| compound | symmetry | functional | result |
|---|---|---|---|
| monoclinic Lu2O12W3 | C2/c, no. 15 | r²SCAN | CB effective mass m_e* at 3° from the a* direction 2.1 m_0; electron effective mass along b 3.9 m_0; electron effective mass at 3° from the c axis 7.7 m_0 |
| Cs2NaCoO4 | P21/m | r2SCAN+U | electron effective mass along b 7.8 m_0; electron mass 7° off the [101] direction 10 m_0; electron mass 10° off the [10−1] direction 16 m_0 |